First-principles data

Hg3Te2IBr [C2/m]
functional: r2SCAN+rVV10
density: 7.61 g/cc
energy relative to the most stable decomposition products: 3 meV per atom
atomisation energy per atom: 1.80 eV atom⁻¹
observed: Hg3Te2IBr (monoclinic): density = 7.585 g/cm³ (calculated from lattice parameters, X-ray density)

ThCr2Si2-type LaCo2P2
functional: PBE
density: 6.61 g/cc
energy relative to the most stable decomposition products: -26 meV per atom
atomisation energy per atom: 5.26 eV atom⁻¹
N(E_F): 0.68 per eV per atom

tetragonal Cs2GeBrF5 [#107]
functional: r2SCAN+rVV10
density: 4.47 g/cc
energy relative to the most stable decomposition products: 33 meV per atom
atomisation energy per atom: 4.02 eV atom⁻¹

tetragonal BeSbBr4 [#112]
functional: r2SCAN+rVV10
density: 4.26 g/cc
energy relative to the most stable decomposition products: 52 meV per atom
atomisation energy per atom: 2.91 eV atom⁻¹
N(E_F): 0.04 per eV per atom

In(OH)3 [R3c]
functional: r²SCAN
density: 4.24 g/cc
energy relative to the most stable decomposition products: 43 meV per atom
atomisation energy per atom: 3.89 eV atom⁻¹
observed: In(OH)3 (dzhalindite, Im-3): density = 4410 kg/m³

rutile OsO2
functional: PBEsol
density: 11.56 g/cc
cell length a: 4.471 Å
lattice parameter c: 3.193 Å
mean bond length between the Os site and its 6 nearest neighbours: 1.986 Å
observed: density = 11.4 g/cm³ (tetragonal, 298 K), a = 4.51, c = 3.19 Å (tetragonal)

rhombohedral ordered Na0.5Li0.5VCl3 [#146]
functional: r2SCAN+U
density: 2.68 g/cc
energy relative to the most stable decomposition products: 22 meV per atom

orthorhombic FeOCl [#31]
functional: r2SCAN+rVV10
density: 3.38 g/cc
atomisation energy per atom: 4.44 eV atom⁻¹
observed: FeOCl (Pmmn): density = 3.606 g/cm³ (single crystal, X-ray density)

tetragonal AlP3O9 [#96], spin-unpolarized
functional: r2SCAN+rVV10
density: 2.11 g/cc
atomisation energy per atom: 5.63 eV atom⁻¹
observed: AlP3O9 (phase not stated): density = 2.779 g/cm³ (298 K, tetragonal)

orthorhombic SrNi5Ge3 [#63]
functional: r²SCAN
density: 7.39 g/cc
energy relative to the most stable decomposition products: -30 meV per atom
atomisation energy per atom: 4.51 eV atom⁻¹
N(E_F): 0.48 per eV per atom

tetragonal ScOCl [#129]
functional: r²SCAN
density: 3.20 g/cc
energy relative to the most stable decomposition products: 90 meV per atom
atomisation energy per atom: 5.91 eV atom⁻¹

orthorhombic AgInTe [#62]
functional: r²SCAN
density: 6.95 g/cc
energy relative to the most stable decomposition products: 169 meV per atom
atomisation energy per atom: 2.66 eV atom⁻¹

RbAu2Br6Cl [Cc], no spin
functional: r2SCAN+rVV10
density: 5.32 g/cc
atomisation energy per atom: 2.46 eV atom⁻¹

orthorhombic BaAuGe [#44]
functional: r²SCAN
density: 8.20 g/cc
energy relative to the most stable decomposition products: 39 meV per atom
atomisation energy per atom: 3.83 eV atom⁻¹
N(E_F): 0.16 per eV per atom

orthorhombic AcBO3 [#62]
functional: r²SCAN
density: 7.01 g/cc
energy relative to the most stable decomposition products: -145 meV per atom
atomisation energy per atom: 7.01 eV atom⁻¹

SrPbCu4O4 [C2], no spin
functional: r²SCAN
density: 6.71 g/cc
atomisation energy per atom: 4.30 eV atom⁻¹

tetragonal PdS [#131]
functional: PBEsol
density: 6.224 g/cc
mean nearest-neighbor separation: 2.314 Å
cell length a: 3.480 Å
lattice parameter c: 6.101 Å
mean bond length between the S site and its 4 nearest neighbours: 2.314 Å
observed: PdS (P42/m): density = 6.6 g/cm³ (298 K)

rhombohedral AgMnF3 [#167]
functional: r2SCAN+U
density: 5.39 g/cc
energy relative to the most stable decomposition products: 25 meV per atom

Na3VCl6 [P21/c]
functional: r2SCAN+rVV10
density: 2.52 g/cc
energy relative to the most stable decomposition products: 5 meV per atom
atomisation energy per atom: 3.58 eV atom⁻¹

orthorhombic LaNb2VO6 [#38]
functional: r²SCAN
density: 6.02 g/cc
energy relative to the most stable decomposition products: 24 meV per atom
atomisation energy per atom: 6.81 eV atom⁻¹

tetragonal HfNiP [#109]
functional: r²SCAN
density: 10.30 g/cc
atomisation energy per atom: 5.95 eV atom⁻¹
N(E_F): 0.566 per eV per atom

monoclinic CsVP2S7 [#5]
functional: PBE
density: 2.57 g/cc
energy relative to the most stable decomposition products: -3 meV per atom
atomisation energy per atom: 3.76 eV atom⁻¹

orthorhombic Li5Bi6 [#71]
functional: PBE
density: 7.73 g/cc
energy relative to the most stable decomposition products: 19 meV per atom
atomisation energy per atom: 2.44 eV atom⁻¹
N(E_F): 0.38 per eV per atom

Tl2HgI4 [P21]
functional: r2SCAN+rVV10
density: 6.62 g/cc
energy relative to the most stable decomposition products: 18 meV per atom
atomisation energy per atom: 2.17 eV atom⁻¹